Ni2Pd16B3 (space group C2/m), double counting: fixed, bands: pbesol, kelvin: 600; PBEsol+DMFT at 600 K with a fixed double counting; magnetic-ion PDOS normalized to the total DOS at the poorer DMFT gap edge (0 when the gap is absent or determined by a wide band): 0.00 %
full-Heusler Co₂MnGa, u: 3.0, double counting: fixed, bands: r2scan, kelvin: 600; r²SCAN+DMFT at 600 K with U = 3 eV and a fixed double counting; magnetic-ion PDOS normalized to the total DOS at the poorer DMFT gap edge (0 when the gap is absent or determined by a wide band): 0.00 %
Co3Pd3GeSi2 (space group P-62m), double counting: fixed, bands: pbesol, kelvin: 600; PBEsol+DMFT at 600 K with a fixed double counting; magnetic-ion PDOS normalized to the total DOS at the poorer DMFT gap edge (0 when the gap is absent or determined by a wide band): 0.00 %
rhombohedral Co11 Ge5 Mn4 (space group R3̄m, no. 166); r²SCAN+DMFT at 600 K with a fixed double counting; magnetic-ion PDOS normalized to the total DOS at the poorer DMFT gap edge (0 when the gap is absent or determined by a wide band): 0.00 %
trigonal Fe3 Ga1 Nb1 Zr1 (space group P3̄m1, no. 164), double counting: fixed, bands: r2scan, kelvin: 600; r²SCAN+DMFT at 600 K with a fixed double counting; magnetic-ion PDOS normalized to the total DOS at the poorer DMFT gap edge (0 when the gap is absent or determined by a wide band): 0.00 %
cubic Al1 Co2 Fe1 (space group Fm3̄m, no. 225); r²SCAN+DMFT at 600 K with a fixed double counting; magnetic-ion PDOS normalized to the total DOS at the poorer DMFT gap edge (0 when the gap is absent or determined by a wide band): 0.00 %
Fe2Ge3 (space group R-3c); r²SCAN+DMFT at 600 K with a fixed double counting; magnetic-ion PDOS normalized to the total DOS at the poorer DMFT gap edge (0 when the gap is absent or determined by a wide band): 0.00 %
tetragonal Fe5 Ga2 Si1 (space group I4/mmm, no. 139); PBEsol+DMFT at 600 K with a fixed double counting; magnetic-ion PDOS normalized to the total DOS at the poorer DMFT gap edge (0 when the gap is absent or determined by a wide band): 0.00 %
Co2B (space group I4/mcm); PBEsol+DMFT at 600 K with a fixed double counting; magnetic-ion PDOS normalized to the total DOS at the poorer DMFT gap edge (0 when the gap is absent or determined by a wide band): 0.00 %; average long-lived magnetic moment of the Co atoms from DMFT: 0.46 Bohr magnetons
tetragonal Co3 Si5 (space group P4̄n2, no. 118); r²SCAN+DMFT at 600 K with a fixed double counting; magnetic-ion PDOS normalized to the total DOS at the poorer DMFT gap edge (0 when the gap is absent or determined by a wide band): 0.00 %
Mn5B3 (space group I4/mcm); r²SCAN+DMFT at 600 K with a fixed double counting; magnetic-ion PDOS normalized to the total DOS at the poorer DMFT gap edge (0 when the gap is absent or determined by a wide band): 0.00 %
monoclinic Bi2 Co1 Pb2 Pd5 Se4 (space group C2, no. 5), u: 7.3, j: 0.94, double counting: fixed, bands: pbesol, kelvin: 600; PBEsol+DMFT at 600 K with U = 7.3 eV, J = 0.94 eV and a fixed double counting; magnetic-ion PDOS normalized to the total DOS at the poorer DMFT gap edge (0 when the gap is absent or determined by a wide band): 0.00 %
rhombohedral Cu7 Mg1 O14 Rh6 (space group R3̄, no. 148), double counting: following, bands: pbesol, kelvin: 600; PBEsol+DMFT at 600 K; magnetic-ion PDOS normalized to the total DOS at the poorer DMFT gap edge (0 when the gap is absent or determined by a wide band): 0.00 %
Hf6Co23 (space group Fm-3m); r²SCAN+DMFT at 600 K with a fixed double counting; magnetic-ion PDOS normalized to the total DOS at the poorer DMFT gap edge (0 when the gap is absent or determined by a wide band): 0.00 %; average long-lived magnetic moment of the Co atoms from DMFT: 0.41 Bohr magnetons
YThCo4B4 (space group P4/mmm); r²SCAN+DMFT at 600 K with a fixed double counting; magnetic-ion PDOS normalized to the total DOS at the poorer DMFT gap edge (0 when the gap is absent or determined by a wide band): 0.00 %
tetragonal As1 Mn1 Na1 (space group P4/nmm, no. 129), double counting: following, kelvin: 600; PBEsol+DMFT at 600 K; magnetic-ion PDOS normalized to the total DOS at the poorer DMFT gap edge (0 when the gap is absent or determined by a wide band): 26 %
cubic Ba2 Cd1 O6 Ru1 (space group Fm3̄m, no. 225); PBEsol+DMFT at 600 K; magnetic-ion PDOS normalized to the total DOS at the poorer DMFT gap edge (0 when the gap is absent or determined by a wide band): 0.00 %
rhombohedral K4 Mg1 S8 Ti3 (space group R3̄m, no. 166), double counting: fixed, bands: r2scan, kelvin: 600; r²SCAN+DMFT at 600 K with a fixed double counting; magnetic-ion PDOS normalized to the total DOS at the poorer DMFT gap edge (0 when the gap is absent or determined by a wide band): 0.00 %
Ti2W8Mn5 (space group P42/mnm), double counting: fixed, bands: pbesol, kelvin: 600; PBEsol+DMFT at 600 K with a fixed double counting; magnetic-ion PDOS normalized to the total DOS at the poorer DMFT gap edge (0 when the gap is absent or determined by a wide band): 0.00 %
tetragonal Cr1 Mg3 Ru2 (space group I4̄m2, no. 119), double counting: fixed, bands: pbesol, kelvin: 600; PBEsol+DMFT at 600 K with a fixed double counting; magnetic-ion PDOS normalized to the total DOS at the poorer DMFT gap edge (0 when the gap is absent or determined by a wide band): 0.00 %
triclinic B2 Mn1 O8 Si2 (space group P1̄, no. 2); PBEsol+DMFT at 600 K; magnetic-ion PDOS normalized to the total DOS at the poorer DMFT gap edge (0 when the gap is absent or determined by a wide band): 78 %
monoclinic Fe3 Ga3 Mn2 (space group C2/m, no. 12), double counting: fixed, bands: r2scan, kelvin: 600; r²SCAN+DMFT at 600 K with a fixed double counting; magnetic-ion PDOS normalized to the total DOS at the poorer DMFT gap edge (0 when the gap is absent or determined by a wide band): 0.00 %
cubic Al1 Cr2 Ti1 (space group Fm3̄m, no. 225), double counting: fixed, bands: r2scan, kelvin: 600; r²SCAN+DMFT at 600 K with a fixed double counting; magnetic-ion PDOS normalized to the total DOS at the poorer DMFT gap edge (0 when the gap is absent or determined by a wide band): 0.00 %
cubic Co7 Ni1 Si16 (space group Fm3̄m, no. 225); r²SCAN+DMFT at 600 K with a fixed double counting; magnetic-ion PDOS normalized to the total DOS at the poorer DMFT gap edge (0 when the gap is absent or determined by a wide band): 0.00 %
orthorhombic C2 Si1 Ti4 (space group Cmcm, no. 63); r²SCAN+DMFT at 600 K with a fixed double counting; magnetic-ion PDOS normalized to the total DOS at the poorer DMFT gap edge (0 when the gap is absent or determined by a wide band): 0.00 %
hexagonal Mo1 Ru3 (space group P6̄m2, no. 187); PBEsol+DMFT at 600 K with a fixed double counting; magnetic-ion PDOS normalized to the total DOS at the poorer DMFT gap edge (0 when the gap is absent or determined by a wide band): 0.00 %
tetragonal Ge1 Sm1 Ti1 (space group I4/mmm, no. 139); r²SCAN+DMFT at 600 K with a fixed double counting (remark: 4f levels left out); magnetic-ion PDOS normalized to the total DOS at the poorer DMFT gap edge (0 when the gap is absent or determined by a wide band): 0.00 %
orthorhombic O4 Sn1 V1 (space group Cmmm, no. 65); PBEsol+DMFT at 600 K; magnetic-ion PDOS normalized to the total DOS at the poorer DMFT gap edge (0 when the gap is absent or determined by a wide band): 85 %
tetragonal Al2 Ga1 Mn1 (space group I4/mmm, no. 139); PBEsol+DMFT at 600 K with a fixed double counting; magnetic-ion PDOS normalized to the total DOS at the poorer DMFT gap edge (0 when the gap is absent or determined by a wide band): 0.00 %
monoclinic Al3 Mn4 (space group C2/m, no. 12); PBEsol+DMFT at 600 K with a fixed double counting; magnetic-ion PDOS normalized to the total DOS at the poorer DMFT gap edge (0 when the gap is absent or determined by a wide band): 0.00 %
rhombohedral Al1 Ni12 O26 (space group R3̄, no. 148), double counting: following, bands: r2scan, kelvin: 600; r²SCAN+DMFT at 600 K; magnetic-ion PDOS normalized to the total DOS at the poorer DMFT gap edge (0 when the gap is absent or determined by a wide band): 0.00 %